Calculated properties

With r2SCAN+rVV10, we obtain for BaTiSe3 (space group C2221) a plasma energy of 0.67 eV, a √⟨v_F²⟩ of 2.94 ×10⁵ m/s, a ρ0 × λ of 334 ×10⁻¹⁶ Ω m², a plasma frequency along the direction where it is lowest of 0.58 eV, a ħω_p (max) of 0.82 eV and a ρ0λ along the best axis of 237 ×10⁻¹⁶ Ω m². With r2SCAN with HSE06 band edges, we obtain for C_{N} in Sr₂BN₂F (space group No. 62) (site 4c at 0.15 0.25 0.93) an E_ZPL (electron capture, initial charge 0) of 2.08 eV, a relaxation energy E_rel (electron capture, initial charge 0) of 0.66 eV, an avg. phonon energy (e⁻ capture at q = 0) of 75 meV, a lower-bound Huang-Rhys factor for capture of an electron by the defect with charge 0 of 8.7, a classical ΔEb for nonradiative electron capture at charge 0 of 0.78 eV and a photoluminescence peak energy for radiative recombination of a conduction-band electron with the defect in charge state 0 of 1.43 eV. With r2SCAN+SOC, we obtain for Ti₃MoSi₂ (space group No. 42) a formation energy of -0.67 eV/atom. Calculations on I4/mmm WSi2(001) on Pa-3 MgSe2(100) with r2SCAN+rVV10 with HSE06 band edges (remark: this method failed a lab check: a barrier's change between two metals on one substrate) yield an electron Schottky barrier of 1.24 eV and a hole Schottky barrier of 1.43 eV. With r2SCAN+rVV10, we obtain for AcZnIn(112̄4) (space group No. 186) a surface energy per unit area of 1.10 J m-2. Calculations on YNb₂Ru₃ (space group No. 123) with DFT (r2SCAN) yield a formation energy of -0.35 eV/atom. With DFT (r2SCAN), we obtain for Nb₂Co₃Ga (space group No. 194) a real part of the relative permittivity at 633 nm of -0.30 and an imaginary dielectric function ε2(633 nm) of 28. Calculations on an orthorhombic SrSn (010)/tetragonal MgF₂ (100) junction with r2SCAN+rVV10 yield a minimum distance across the interface d_min of 2.39 angstrom and an interface dipole Δ of -0.919 eV. Calculations on cristobalite-like GeSe₂(112) (space group No. 122) (1.5 Se (out of 2 Se) termination above Ge, from the bulk band edges) with r2SCAN+rVV10 yield a valence band maximum below the vacuum level of 6.16 eV. Calculations on Pt₂CuAl (space group No. 139) with DFT-PBEsol yield a min. optical phonon freq. at Γ (imag. as negative) of 95.37 cm^-1, an ab-plane electron-phonon resistivity at room temperature of 5.222 uOhm cm, a ρph(300 K) along c of 3.084 uOhm cm, an electron-phonon coupling constant λ of 0.168 and a mean free path of electrons at room temperature of 27.77 nm. With r2SCAN with HSE06 band edges, we obtain for crystalline Ti₃Tl on an a-Al₂O₃ substrate, interfacial oxygen 2 nm⁻² (remark: a learned potential made the glass; doubtful) a hole Schottky barrier of 4.795 eV. Calculations on V₈MoCr₂ (space group No. 12) with DFT (r2SCAN) yield a total magnetic moment per atom of 0.00 Bohr magnetons per atom. Calculations on Sr3Zn2Si4 (space group C2/m) with DFT (r2SCAN) yield an electronic density of states at the Fermi level N(EF) of 0.22 per eV per atom. With DFT (r2SCAN), we obtain for VCrPd (space group No. 129) an interband ε2 at 0.5 eV of 94, an interband ε2 at 0.75 eV of 58, an interband ε2 at 1 eV of 45, an interband ε2 at 1.25 eV of 41, an interband ε2 at 1.5 eV of 39 and an interband ε2 at 2 eV of 29. With SevenNet-l3i5 (machine-learned potential), we obtain for MnFeZn₂ (space group No. 139) (at 3 GPa) a stiffness matrix element C44 of 91.93 GPa, an isotropic Poisson ratio (VRH) of 0.357, a longitudinal wave velocity of the polycrystalline aggregate of 5.438 km/s, a transverse wave speed cT in a polycrystalline solid of 2.564 km/s and a Debye temperature from elastic constants of 367.5 K. Calculations on Ca₂Pt₃CuSn₄ (space group No. 115) with DFT (r2SCAN) yield a Ca 3d projected DOS at the Fermi level (states/eV per Ca atom) of 0.36, a Pt 5d projected DOS at the Fermi level (states/eV per Pt atom) of 0.25, a Cu 3d projected DOS at the Fermi level (states/eV per Cu atom) of 0.12, a Sn 5s projected DOS at the Fermi level (states/eV per Sn atom) of 0.041 and a Sn 5p projected DOS at the Fermi level (states/eV per Sn atom) of 0.46. With DFT (r2SCAN), we obtain for Mg₂ZnMoN₄ (space group No. 121) a hole effective mass in the ab plane of 1.2 m_0 and a mh* along c of 1.8 m_0. With DFT-PBEsol, we obtain for Ta₂WC₃ (space group No. 139) a min. optical phonon freq. at Γ (imag. as negative) of 112.2 cm^-1. Calculations on Cu₂FeSbO₆ (space group No. 1) with r2SCAN+U shifted to the HSE06 gap yield a long-wavelength refractive index of 2.23, an electronic dielectric constant of 4.99, a refractive index at 589 nm of 2.37, a birefringence in the long-wavelength limit of 0.129, a birefringence value (Δn) at λ = 589 nm of 0.180 and an Abbe number Vd of 9.8. Calculations on Sr2NiSbO6 (space group I4/m) (at 600 K) with r2SCAN+U yield a lattice contribution to the thermal conductivity along a within one grain of size 100 nm of 1.8 W/m·K, a lattice thermal conductivity along the b axis within a single 100 nm grain of 1.8 W/m·K and a grain-interior phonon thermal conductivity parallel to c at 100 nm grain size of 1.7 W/m·K. Calculations on Ca₃LaV₄O₁₂ (space group No. 6) with r2SCAN+U yield a bulk modulus B of 191 GPa. With DFT (r2SCAN), we obtain for YPbH (space group P-6m2) an absorption cross section per unit volume of a small sphere in water from 400 to 700 nm of 13 μm²/μm³ and an absorption cross section per unit volume of a small sphere in water from 700 to 1350 nm of 7.7 μm²/μm³. Calculations on Ba₂AuSi (space group No. 63) with DFT (r2SCAN) yield an electronic density of states at the Fermi level N(EF) of 0.60 per eV per atom. Calculations on CsK₂Sc(PO₄)₂ (space group No. 164) with DFT (r2SCAN) yield an E above hull of 0.0 meV atom⁻¹, an energy of cohesion of 5.35 eV/atom and a crystallographic density Dx of 3.59 g/cm^3. Calculations on Sr2Cu3As4 (space group P-4m2) with DFT (r2SCAN) yield an interband ε2 at 0.5 eV of 24, an interband ε2 at 0.75 eV of 9.9, an interband ε2 at 1 eV of 7.3, an interband ε2 at 1.25 eV of 8.4, an interband ε2 at 1.5 eV of 12 and an interband ε2 at 2 eV of 16. With SevenNet-0 (machine-learned potential), we obtain for IrPt₄Ni₃Si₄ (space group No. 6) (remark: without LO-TO splitting) a highest Γ-point phonon frequency of 382 cm^-1. With DFT (r2SCAN), we obtain for Sr₂Sn₃ (space group No. 71) a density of states at the Fermi level with spin-orbit coupling of 0.47 per eV per atom. With HSEsol, we obtain for Hg₂Zn₃Te₅(010) (space group No. 8) (4.4 Å film) a calculated minimum direct energy gap of 2.553 eV. Calculations on Si_{N} in Ca(SCN)₂ (space group No. 15) (in equilibrium with the phases into which the crystal would decompose) with r2SCAN with HSE06 band edges yield an energy of defect formation with the Fermi level at the gap centre of 7.52 eV. Calculations on Sc₅Rh₄Sn (space group No. 123) with DFT (r2SCAN) yield an absorption cross section per unit volume of a small sphere in water from 400 to 700 nm of 18 μm²/μm³ and an absorption cross section per unit volume of a small sphere in water from 700 to 1350 nm of 5.2 μm²/μm³. Calculations on free holes in Li₂CrO₄ (space group No. 148) with HSE06 + SOC (remark: The holes are so heavy that they may hop rather than move in bands, which the calculation assumes) yield a Seebeck coefficient at 600 K and a carrier concentration of 1e+18 cm⁻³ of 820 μV/K, a Seebeck coefficient at 600 K and a carrier concentration of 1e+19 cm⁻³ of 621 μV/K, a Seebeck coefficient at 600 K and a carrier concentration of 1e+20 cm⁻³ of 423 μV/K and a Seebeck coefficient at 600 K and a carrier concentration of 1e+21 cm⁻³ of 225 μV/K. With hybrid DFT (HSE06), we obtain for Ta₂V₄O₉ (space group No. 165) a formation energy of -2.75 eV/atom.